Calculated properties

V5Si3 in I4/mcm, tetragonal
functional: AM05
spin magnetic moment of V: 0.00 μ_B

MoPt2-type VPt2 in Immm, orthorhombic
functional: r2SCANh
spin magnetic moment of V: 1.45 μ_B

V4O7 in P-1, triclinic
functional: r2SCAN meta-GGA
spin magnetic moment of V: 1.28 μ_B